Calculated properties

Calculations on ScCdSn (space group I4/mmm) with r2SCAN+rVV10 yield a cell volume V of 270.2 Å³ and a number of formula units Z of 4.

Calculations on CoCu6 (space group R-3) with HISS yield a cell volume V (hexagonal axes, Z = 3) of 254.4 Å³ and a volume per atom of 12.11 Å³.

Calculations on AuLaO2 (space group P63/mmc) with PBE yield a cell volume V (8 atoms) of 157.3 Å³.

Calculations on ZrCo4Al (space group F-43m) with r2SCAN yield a cell volume V (Z = 4) of 312.5 Å³.

Calculations on Ba2AgCuAs2 (space group P-6m2) with MS1 yield a cell volume V of 159.8 Å³, a number of formula units Z of 1 and a volume per atom of 26.63 Å³.

With HSE12, we obtain for Mg2Zn2SnPbO8 (space group C2/m) a cell volume V of 328.1 Å³ and a number of atoms in the cell of 28.

With PW91, we obtain for ordered HgS0.5Te0.5 (space group P3m1) a cell volume V (4 atoms) of 127.6 Å³.

Calculations on Ca2Cu2Ga (space group Immm) with r2SCAN yield a cell volume V of 204.9 Å³ and a number of formula units Z of 2.